Crystal  Symmetry  Case  Method  Remark  Result
PbAg2Cl4  C2/m  -  r²SCAN+rVV10  -  splitting of the top two valence bands 0.18 eV
Sr3MoO6  R-3  -  r2SCAN meta-GGA  -  mean atomic volume 15.9 Å3/atom
CaO3  Aea2  -  r2SCAN meta-GGA  -  root-mean-square displacement of Ca along one axis at 0 K 0.050 Å; root-mean-square displacement of O along one axis at 0 K 0.064 Å
LiSr  P4/mmm  -  DFT (PBEsol)  -  density of electronic states g(E) within roughly 0.4 eV on either side of the Fermi level 0.953 states/eV per atom; G_VRH 7.58 GPa; aggregate Young's modulus Y (VRH) 19.00 GPa; ω_max(Γ) of the simulation cell 238.2 cm-1; ν (Hill average) 0.254; polycrystalline longitudinal sound velocity 3.280 km s⁻¹
HT-CoLiO2  -  cell and ions relaxed in r2SCAN+U  r²SCAN+U with independent particles and HSE06's gap, where absorption reaches 1 per μm  by direct transitions alone, 0.08 eV above the indirect gap  calculated optical bandgap (E_g^opt) 4.31 eV
GaS(0001)/TaBO4(100) heterojunction  -  -  r²SCAN+rVV10 with HSE06 band edges  -  valence band discontinuity ΔE_v (positive if higher in the film) 2.94 eV; conduction band discontinuity ΔE_c (positive if higher in the film) -0.08 eV
SrRhAuGa2  P4/nmm  -  r2SCAN meta-GGA  -  4p-projected electron count per Ga site in the occupied bands 2.3; barycentre of the filled part of the Ga 4p band referenced to the Fermi energy -2.94 eV
kagome-staircase V2Ni3O8  -  -  r²SCAN+rVV10  -  total magnetic moment per atom 0.46 μ_B/atom
Nb5Ge  Cmmm  S interstitial  r2SCAN meta-GGA  -  binding energy E_b of one inserted S atom -0.08 eV; volume change on inserting one S atom 19.4 Å³; net cell magnetic moment change ΔM for one added S atom 0.00 Bohr magnetons
Y2OS2  P2_1/c  N incorporated on the O sublattice  r²SCAN with HSE06 band edges  -  number of unpaired spins in charge state +3 0.00; number of unpaired spins in charge state +2 1; number of unpaired spins in charge state +1 0.00; number of unpaired spins in charge state -1 0.00
alpha-OsP4  P2_1/c  temp. 600 K  r2SCAN meta-GGA  -  frequency at 50% cumulative lattice thermal conductivity for 100 nm grains 93 cm-1; frequency at 90% cumulative lattice thermal conductivity for 100 nm grains 257 cm-1
TaAgS3  Cmcm  vanadium incorporated on the Ta sublattice  r²SCAN with HSE06 band edges  -  number of unpaired spins in charge state 0 0.00; number of unpaired spins in charge state -1 1